DFT results

## Al$_{3}$O$_{3}$N (space group Pnma), free holes
r²SCAN+SOC results
(S²σ/τ)_max at T = 300 K: 12 ×10¹⁰ W/(m K² s)
(S²σ/τ)_max at T = 600 K: 31 ×10¹⁰ W/(m K² s)
(S²σ/τ)_max at T = 900 K: 45 ×10¹⁰ W/(m K² s)

## RbBaNbS$_{4}$ (space group P2$_{1}$/m)
r²SCAN+rVV10 results
mean net atomic charge of Rb from Bader analysis: 0.84 e
mean net atomic charge of Ba from Bader analysis: 1.50 e
mean net atomic charge of Nb from Bader analysis: 1.90 e
mean net atomic charge of S from Bader analysis: -1.06 e

## ZrV2O6 (space group Cm)
r²SCAN+U results
remark: without LO-TO splitting
maximum zone-center phonon frequency (no LO-TO splitting): 820 cm^-1

## FeV$_{2}$(PO$_{4}$)$_{3}$ (space group P$\bar{1}$)
r²SCAN+U results
formation energy relative to the convex hull: 21 meV/atom
calculated density: 3.39 g/cm3